Computed values

crystal; space group; method; result
orthorhombic Ga₃MnV₁₂; Pmmm; DFT-r2SCAN; "average Bader volume per V atom 12.1 Å^3; average Bader volume per Mn atom 15.9 Å^3; average Bader volume per Ga atom 17.1 Å^3"
HoIr3B2; P6/mmm; DFT-r2SCAN; "average Bader volume per Ho atom 14.2 Å^3; average Bader volume per Ir atom 17.2 Å^3; average Bader volume per B atom 6.9 Å^3"
tetragonal Pd₂SrSiAs; I4mm; DFT-r2SCAN; "average Bader volume per Sr atom 17.4 Å^3; average Bader volume per Pd atom 19.8 Å^3; average Bader volume per Si atom 15.4 Å^3; average Bader volume per As atom 22.5 Å^3"
C14H13AgN2O10; P-1; r²SCAN+rVV10; "average Bader volume per Ag atom 22.1 Å^3; average Bader volume per C atom 8.1 Å^3; average Bader volume per O atom 17.0 Å^3; average Bader volume per N atom 13.1 Å^3; average Bader volume per H atom 3.5 Å^3"